Compound & Symmetry & Functional & Result \\
\hline
La2ScSbO7 & Imma, no. 74 & r2SCAN & volume of the unit cell (44 atoms) 609.8 Å³ \\
VB2O4 & C2/c, no. 15 & r²SCAN+U & cell volume 224.6 Å³; number of atoms in the cell 28 \\